Computed values

Q: What does DFT-r2SCAN give for monoclinic intermetallic Ca3Pt2Ga9 (C2/m, #12)?
A: The a-axis lattice constant is 13.16 angstrom, the unit-cell parameter b is 9.944 angstrom and the c-axis length is 4.250 angstrom.

Q: What does DFT-r2SCAN give for calcium-site yttrium (Y_Ca) (7-fold site) in trigonal calcium germanide CaGe2 (P-3m1, #164) (1 out of 12)?
A: The a-axis lattice constant is 3.986 angstrom, the c-axis length is 20.52 angstrom, the average bond length at the dopant site (7 nearest neighbors) is 3.020 angstrom and the relative change in volume per atom is -0.516 %.

Q: What does DFT-r2SCAN give for ZrTaNb2N4 (Pmm2)?
A: The a-axis lattice constant is 3.013 angstrom, the unit-cell parameter b is 5.566 angstrom, the c-axis length is 5.222 angstrom, the crystal density is 9.746 g/cc and the average nearest-neighbor distance is 2.212 angstrom.

Q: What does DFT-r2SCAN give for Ba3Ge2Si2 (Immm) (at 3 GPa)?
A: The a-axis lattice constant is 4.090 angstrom, the unit-cell parameter b is 4.993 angstrom, the c-axis length is 18.88 angstrom, the crystal density is 5.285 g/cc, the average nearest-neighbor distance is 2.831 angstrom and the shortest Si nearest-neighbour distance is 2.379 angstrom.

Q: What does DFT-HSE06 give for hexagonal Li2Sr2PAs (P-6m2, #187)?
A: The a-axis lattice constant is 4.420 angstrom, the c-axis length is 8.112 angstrom, the crystal density is 3.569 g/cc and the average nearest-neighbor distance is 2.782 angstrom.

Task: estimate the DFT-PBEsol result for monoclinic palladium selenide PdSe2 (P2_1/c, #14) (external pressure of 3 GPa).
Answer: a-axis lattice constant 3.889 angstrom, unit-cell parameter b 5.961 angstrom, c-axis length 6.062 angstrom, crystal density 7.487 g/cc, average nearest-neighbor distance 2.454 angstrom and shortest Se nearest-neighbour distance 2.431 angstrom
In experiments on PdSe2 (distorted pyrite-type orthorhombic, Pbca) at ambient pressure, the density is 6.77 g/cm³.

Task: estimate the DFT-r2SCAN result for NiAs-type MgTe.
Answer: a-axis lattice constant 4.208 angstrom, c-axis length 6.865 angstrom, crystal density 4.792 g/cc, average nearest-neighbor distance 2.975 angstrom, shortest Te nearest-neighbour distance 2.975 angstrom and maximum first-shell bond length around tellurium 2.975 angstrom
In experiments on MgTe (wurtzite, P63mc), the density is 3.86 g/cm³ (calculated (X-ray) density).

Task: estimate the DFT-r2SCAN result for orthorhombic scandium copper hafnium selenide ScCuHfSe4 (Imma, #74).
Answer: a-axis lattice constant 7.686 angstrom, unit-cell parameter b 7.710 angstrom, c-axis length 10.91 angstrom, crystal density 6.195 g/cc and average nearest-neighbor distance 2.490 angstrom